Calculated properties

1. Sc3FeC4 in #71, (101) face, top layer Sc, then Sc and 2 C: r²SCAN work function 3.19 eV
2. LaNi in #62: r²SCAN absorption of a small sphere in water (400 to 700 nm) 14 μm²/μm³, absorption of a small sphere in water (700 to 1350 nm) 4.5 μm²/μm³
3. In3OCl7 in P3m1: r²SCAN + SOC r2SCAN gap with the coupling 3.38 eV
4. amorphous In14Sb10Te76: r²SCAN+rVV10 (remark: a learned potential made the glass; this method failed its lab check; its conductivities tend to be low) Allen-Feldman thermal conductivity (100 K) 0.131 W/(m K), Allen-Feldman thermal conductivity (150 K) 0.135 W/(m K), Allen-Feldman thermal conductivity (200 K) 0.137 W/(m K), Allen-Feldman thermal conductivity (250 K) 0.138 W/(m K), Allen-Feldman thermal conductivity (400 K) 0.139 W/(m K), Allen-Feldman thermal conductivity (500 K) 0.139 W/(m K)
5. BaCdPF in P4/nmm: r²SCAN theoretical band gap 1.46 eV
6. a-Ge22Sb5Se24Te49: r²SCAN+rVV10 (remark: a learned potential made the glass; its conductivities tend to be high) Cahill-Pohl minimum thermal conductivity at 300 K 0.24 W/(m K), Cahill-Pohl minimum thermal conductivity at high temperature 0.24 W/(m K), longitudinal speed of sound 2.15 km/s, transverse speed of sound 1.16 km/s
7. La2Si3O9 in #176, 300 K: r²SCAN frequency below which heat is carried in 100 nm grains (50%) 70 cm-1, frequency below which heat is carried in 100 nm grains (90%) 399 cm-1
8. InAlAs2 in #160, interstitial Al, in the growth limit that most favours this defect: r²SCAN+rVV10 with HSE06 band edges (remark: further charges may be stable) formation energy with Fermi level at valence band top (charge +3) 1.00 eV, formation energy with Fermi level at valence band top (charge +2) 1.74 eV, formation energy with Fermi level at valence band top (charge +1) 2.80 eV, formation energy with Fermi level at valence band top (charge 0) 4.17 eV
9. Rh3Cu5 in #119: GGA-PBEsol density of states within about 0.2 eV of the Fermi level 1.042 states/eV per atom
10. Ni5Pt6Ge in #71: r²SCAN states at the Fermi level per eV per atom of its element (Ni 3d) 1.33, states at the Fermi level per eV per atom of its element (Pt 5d) 0.52, states at the Fermi level per eV per atom of its element (Ge 4s) 0.097, states at the Fermi level per eV per atom of its element (Ge 4p) 0.22
11. 2D heterostructure In2Se3-tet/MoSe2: r²SCAN+rVV10 binding energy 14.5 meV/Å², spacing 3.51 Å, interface dipole -0.0153 eV
12. ScCu4Si2 in #136: r²SCAN mean Bader charge (Sc) 1.59 e, mean Bader charge (Cu) -0.18 e, mean Bader charge (Si) -0.43 e